Formula	Space group	Theory	Unscreened plasma frequency ωp from the r²SCAN functional [eV]	r2SCAN square-wire resistivity ρ (w = 8 nm, T = 300 K) [micro-ohm cm]	Ziman resistivity ρe-ph at T = 77 K (r²SCAN) [micro-ohm cm]	Drude relaxation time at 300 K (r2SCAN) [fs]	Phonon-limited (1/ρ)(dρ/dT) at T = 300 K from r2SCAN [% per K]	Resistivity ratio of the least conductive to the most conductive direction at the r2SCAN level
orthorhombic Zr₃ZnN	Cmcm, No. 63	r2SCAN meta-GGA	3.29	35.7	8.34	7.9	0.374	5.75